Calculations on WSe2–MoSe2 alloy (20% MoSe2) doped with Nb to 10^19.5 cm⁻³, grown at 900 °C, anion share 0.75 and a hydrogen partial pressure of 10^−4 bar, with a post-growth anneal at 550 °C with VASP (PBEsol with hybrid band edges) (remark: in holes, at the solubility limit) yield a doping limit in cm⁻³ (log10) of 20.65.
With VASP (PBEsol with hybrid band edges), we obtain for thallium-doped SnO with a dopant concentration of 10^17.5 cm⁻³, grown at 300 °C and anion share 1 (remark: in holes, at the solubility limit) a doping limit in cm⁻³ (log10) of 18.26.
Calculations on ZnTe, doped with 10^17.65 cm⁻³ Li, grown at 680 °C with anion share 1 with VASP (PBEsol) (remark: in holes, at the solubility limit) yield a doping limit in cm⁻³ (log10) of 20.14.
With HSE (25% exact exchange, 33% in cubic BN) defect energies in mass action, we obtain for beryllium-doped BAs with a dopant concentration of 10^18.78 cm⁻³, grown at 900 °C and anion share 0.2 (remark: in holes, at the solubility limit) a doping limit in cm⁻³ (log10) of 19.06.